Computed values

| Crystal | Space group | Method | Remark | Result |
|---|---|---|---|---|
| BaSrTe2 | P4/mmm | r2SCAN | - | cell volume 164.2 Å³; number of formula units Z 1 |
| Mn3Ni12Si | P4/mmm, tetragonal | r2SCAN | - | volume of the unit cell (16 atoms) 175.8 Å³ |
| Mg2Ga4SnGeN8 | Amm2 | r2SCAN | - | conventional cell volume 389.4 Å³; number of formula units Z 2 |
| TiLiB | Cmcm, orthorhombic | HSE06 | - | unit cell volume 159.2 Å³; number of formula units Z 4; volume per atom 13.27 Å³ |
| YRh2Al | Fm-3m, cubic | r2SCAN | - | conventional cell volume (16 atoms) 264.3 Å³; volume per atom 16.52 Å³ |
| NiIn3O6 | P-31m, trigonal | r2SCAN+U | - | unit cell volume (Z = 1) 131.3 Å³ |
| Sc4Rh3Cu | P4/mmm, tetragonal | r2SCAN | - | cell volume (Z = 1) 133.4 Å³; volume per atom 16.68 Å³ |
| SrNi2Al | R-3m, rhombohedral | PET-OMat-S (machine-learned potential) | - | unit cell volume (hexagonal axes) 238.3 Å³; number of formula units Z 3 |
| L12 LuAl3 | - | PBE | - | unit cell volume (Z = 1) 73.03 Å³ |
| BeZnGe2Bi4 | I-4 | r2SCAN | - | unit cell volume 477.3 Å³; number of atoms in the cell 16 |
| TaCu2Al | P4/mmm | r2SCAN | - | unit cell volume 54.98 Å³; number of atoms in the cell 4; volume per atom 13.74 Å³ |
| AgTi2NbTe6 | C2/m | r2SCAN | - | unit cell volume 558.4 Å³; number of formula units Z 2 |
| AgPt5 | C2/m, monoclinic | r2SCAN+SOC | - | unit cell volume (12 atoms) 186.3 Å³ |
| Na6LiSc14As7S14 | R3 | r2SCAN+rVV10 | - | unit cell volume (hexagonal axes) 2554 Å³; number of formula units Z 3; volume per atom 20.27 Å³ |
| Nb2OTe2 | I4/mmm, tetragonal | r2SCAN+rVV10 | - | unit cell volume 234.7 Å³; number of atoms in the cell 10 |
| HfCu2 | P6/mmm | r2SCAN | - | conventional cell volume 44.36 Å³; number of atoms in the cell 3; volume per atom 14.79 Å³ |
| Ba2MnNiAs2N | P1, triclinic | r2SCAN | doubtful | cell volume V 153.8 Å³; number of formula units Z 1 |
| Ca2Ge3O8 | C2/m, monoclinic | r2SCAN+U | - | unit-cell volume 302.6 Å³; number of formula units Z 2; volume per atom 11.64 Å³ |
| MgSnSb2 | I-42d | r2SCAN | - | cell volume V 556.5 Å³; number of formula units Z 4 |
| La4Cs4SeS3Te4 | R3m, rhombohedral | SG4 | - | volume of the conventional unit cell (hexagonal axes) 1758 Å³; number of formula units Z 3 |
| ZnHfN2 | R-3m, rhombohedral | r2SCAN | - | conventional cell volume (hexagonal axes, 24 atoms) 279.4 Å³ |
| Y6Ge2AsSe3 | C2/m | r2SCAN+rVV10 | - | cell volume (Z = 2) 589.7 Å³ |
| YLuPAsO8 | I-4m2, tetragonal | SevenNet-0+D3(BJ) (machine-learned potential) | - | unit cell volume 296.3 Å³; number of atoms in the cell 24 |
| MoPd3Si2 | P4/mmm | r2SCAN-L | - | unit-cell volume 86.62 Å³; number of formula units Z 1 |
| NiTlBi2 | Pnma | r2SCAN | - | unit-cell volume (16 atoms) 440.6 Å³ |
| Ir5Rh3 | P4/mmm, tetragonal | HISS | - | unit cell volume 109.2 Å³; number of formula units Z 1; volume per atom 13.65 Å³ |
| BaCd2AgSi | I4mm, tetragonal | WC | - | volume of the unit cell (Z = 2) 239.2 Å³; volume per atom 23.92 Å³ |
| MoCo2Al3 | P4/mmm, tetragonal | r2SCAN | - | volume of the conventional unit cell (6 atoms) 75.08 Å³; volume per atom 12.51 Å³ |
| Fe5Pt4Ni | Pmmm, orthorhombic | EAM (force field) | - | unit cell volume 124.7 Å³; number of formula units Z 1 |
| Zr3AlB8 | P6/mmm | r2SCAN | - | volume of the unit cell (12 atoms) 118.4 Å³ |
| strontium cobalt tungstate | I4/m, tetragonal | SevenNet-l3i5 (machine-learned potential) | - | volume of the conventional unit cell (20 atoms) 258.8 Å³ |
| MgSO4·H2O | C2/c | r2SCAN+rVV10 | - | unit cell volume (36 atoms) 348.5 Å³ |